Simulation summary

We ran r²SCAN+rVV10 on stannite HgCu2GeS4 and found that its hole mass in the heaviest direction is 0.79 mₑ, its holes' distance to the next band at their edge is 0.05 eV, its electrons' least distance to the next band, among the states near their edge is 1.87 eV, its holes' least distance to the next band, among the states near their edge is 0.00 eV and its mean mass of the heavier carrier is 0.79 mₑ.
When MgZnGe2As4 (I-4) is calculated with r²SCAN+rVV10, the hole mass in the heaviest direction is 0.42 mₑ, the holes' distance to the next band at their edge is 0.13 eV, the electrons' least distance to the next band, among the states near their edge is 0.54 eV, the holes' least distance to the next band, among the states near their edge is 0.06 eV, the distance from the electrons' edge to the other spin's is 0.00 eV and the distance from the holes' edge to the other spin's is 0.00 eV.
When Rb2Sn2O3 (R-3m) is calculated with r²SCAN+rVV10, the hole mass in the heaviest direction is 0.36 mₑ, the holes' distance to the next band at their edge is 2.30 eV, the electrons' least distance to the next band, among the states near their edge is 0.00 eV, the holes' least distance to the next band, among the states near their edge is 2.20 eV and the mean mass of the heavier carrier is 0.45 mₑ.
We ran r²SCAN+rVV10 on HfSb2O6 (P3) and found that its hole mass in the heaviest direction is 0.81 mₑ, its holes' distance to the next band at their edge is 1.91 eV, its electrons' least distance to the next band, among the states near their edge is 1.56 eV and its holes' least distance to the next band, among the states near their edge is 1.81 eV.